Simulation summary

[DFT-r2SCAN] TiTa3Nb2 in Cmmm: magnetic moment per atom = 0.0 μB/atom
[r2SCAN+U] Sr3NiInO6 in C2/c: magnetic moment per atom = 0.1 μB/atom
[r2SCAN+U] ScVF7 in Cmcm: magnetic moment per atom = 0.0 μB/atom
[r2SCAN+rVV10] Rb2NaLiCa4I12 in C2/m: magnetic moment per atom = 0.0 μB/atom
[r2SCAN+U+rVV10] NaFeBr4 in P212121: magnetic moment per atom = 0.0 μB/atom
[r2SCAN+U] LiNi2O(PO4) in Cc: magnetic moment per atom = 0.0 μB/atom
[DFT-r2SCAN] MgCoIr in Imma: magnetic moment per atom = 0.0 μB/atom
[DFT-r2SCAN] MnRu2Ga in R-3m, -0.75% biaxial strain in the (10-10) plane: magnetic moment per atom = 0.0 μB/atom
[r2SCAN+rVV10] CaCI in C2/m: magnetic moment per atom = 0.0 μB/atom
[DFT-r2SCAN] W10O29 in P2/m: magnetic moment per atom = 0.0 μB/atom
[DFT-r2SCAN] gamma-NaV2O5: magnetic moment per atom = 0.0 μB/atom
[DFT-r2SCAN] Gd6WO12 in R-3: magnetic moment per atom = 0.0 μB/atom
[DFT-r2SCAN] columbite-type calcium metaniobate: magnetic moment per atom = 0.0 μB/atom
[r2SCAN+rVV10] NH4TlGe2Cl6 in Pc: magnetic moment per atom = 0.0 μB/atom
[DFT-PBEsol] FeCo3Al2 in P4/mmm, uniaxially strained by +1% along [001], zero transverse strain: magnetic moment per atom = 0.9 μB/atom
[DFT-r2SCAN] YC in Fm-3m: magnetic moment per atom = 0.0 μB/atom
[WC] NpOs2 in Fd-3m: magnetic moment per atom = 0.0 μB/atom [lab value: saturation moment per atom 0.13 μB (0 K)]
[DFT-r2SCAN] Sr5Co2N4 in P4/ncc: magnetic moment per atom = 0.0 μB/atom
[DFT-r2SCAN] SrScZrN3 in P6_3mc: magnetic moment per atom = 0.0 μB/atom
[DFT-HSE06] C14H24N2NiO15P4 in C2/c, at 4 GPa: magnetic moment per atom = 0.0 μB/atom
[HLE17] Cd2CrAl3O8 in R-3m: magnetic moment per atom = 0.2 μB/atom
[DFT-HSE06] MnIrPt2 in P4/mmm (remark: not the ground state): magnetic moment per atom = 1.1 μB/atom
[r2SCAN+rVV10] Na2AgGdBr6 in C2 (remark: the magnetic order is undecided): magnetic moment per atom = 0.7 μB/atom
[r2SCAN+U+rVV10] Sr2CuO3 (distrontium cuprate) in Immm: magnetic moment per atom = 0.0 μB/atom